Simulation summary

With r2SCAN meta-GGA, we obtain for CrFeB [No. 189] a volume of the conventional unit cell of 81.99 Å³ and a number of formula units Z of 3.
With PET-MAD-S 1.6 (machine-learned potential), we obtain for BeAg2SnTe4 [Ama2] a conventional cell volume (32 atoms) of 984.0 Å³.